Computed values

We ran DFT-r2SCAN on BaFeTe3 [P21/c] and found that its E_f is -0.82 eV per atom.